1. HoNi4As2 [P4_2/mnm]: r2SCAN meta-GGA Eliashberg coupling constant λ 0.25, percentage of the electron-phonon coupling constant λ from the three lowest branches 11 %, superconducting Tc without 4f moments 0.00 K, anisotropic-gap critical temperature with the 4f electrons treated as non-magnetic 0.00 K, electronic heat capacity coefficient renormalised by electron-phonon coupling 13 mJ/(K² mol of formula units), density of states at the Fermi level for both spins 0.61 per eV per atom
2. Ba2SbO2Se2 [I4/mmm]: r2SCAN meta-GGA electric field gradient Vzz at Ba 7.84 ×10²¹ V/m², electric field gradient asymmetry η at the barium nucleus 0.00, Ba quadrupolar coupling magnitude 44.7 MHz, highest nuclear quadrupole resonance frequency of barium 22.4 MHz, electric field gradient Vzz at Sb -16.8 ×10²¹ V/m², electric field gradient asymmetry η at the antimony nucleus 0.00
3. ScPt2 [I4/mmm]: HSE06 hybrid DFT (remark: doubtful: it includes the strain energy of another functional's geometry) E_form -1.06 eV per atom
4. Y2Rh5As2 [P4/mmm]: r2SCAN meta-GGA unscreened intraband plasma energy 3.32 eV, minimum principal-axis bare plasma energy ħω_p,min 3.06 eV, lowest plasmon energy 13.02 eV, quasi-static Q_LSPR (−ε1/ε2) at 633 nm 0.48, solar absorptance αs (opaque) 39 %, daylight transmittance of a 10 nm film 25 %